rVV10 run on monoclinic FeC₂N₂S₂ (space group C2/m, #12) (remark: not the ground state) finished: volume of the unit cell = 232.3 Å³, number of formula units Z = 2, volume per atom = 16.59 Å³
PBEsol+U run on Mg3Sn2O5 (space group I4/mmm) finished: volume of the unit cell (Z = 2) = 276.5 Å³
HSEsol run on orthorhombic RbSn₃As₃ (space group Pnma, #62) finished: volume of the unit cell (Z = 4) = 833.6 Å³
r²SCAN+rVV10 run on triclinic In₂RuMoSe₆ (space group P1̄, #2) finished: volume of the unit cell = 476.0 Å³, number of atoms in the cell = 20
HSE06 run on tetragonal MgGeSb₂ (space group I4̄2d, #122) finished: volume of the unit cell = 500.8 Å³, number of atoms in the cell = 16
r2SCAN run on BiMg2VO6 (space group Cmcm) finished: volume of the unit cell (40 atoms) = 530.4 Å³
r2SCAN run on Zr2TeSe2 (space group C2/c) finished: volume of the unit cell = 496.8 Å³, number of atoms in the cell = 20
SCAN+rVV10 run on Ca3Al4Sn2 (space group P-62m) finished: volume of the unit cell (9 atoms) = 211.1 Å³, volume per atom = 23.45 Å³
HSE06 run on monoclinic LaY₃Ru₄Pb₄Si₄ (space group Cm, #8) finished: volume of the unit cell = 674.4 Å³, number of formula units Z = 2
rigid-ion Morse (force field) run on monoclinic MgZnO₂ (space group C2/m, #12) finished: volume of the unit cell = 222.9 Å³, number of formula units Z = 6, volume per atom = 9.286 Å³
PBEsol run on In4AlSb5 (space group I-4) finished: volume of the unit cell = 668.4 Å³, number of formula units Z = 2
LDA run on InAl3N3As (space group R3m) finished: volume of the unit cell (hexagonal axes) = 333.1 Å³, number of atoms in the cell = 24
optB86b-vdW run on CuPt-ordered GaAlAs2 (space group R3m) finished: volume of the unit cell (hexagonal axes, 12 atoms) = 277.7 Å³
PET-MAD-S 1.6 (machine-learned potential) run on orthorhombic Si₈GeCSn₆ (space group Amm2, #38) finished: volume of the unit cell (Z = 2) = 754.7 Å³, volume per atom = 23.58 Å³
PET-OMat-S+D3(BJ) (machine-learned potential) run on monoclinic HfZr₂S₃Se₃ (space group Cm, #8) finished: volume of the unit cell (Z = 2) = 415.4 Å³
r2SCAN run on rhombohedral LaFeAl₄Ge₂ (space group R3̄m, #166) finished: volume of the unit cell (hexagonal axes, Z = 3) = 467.9 Å³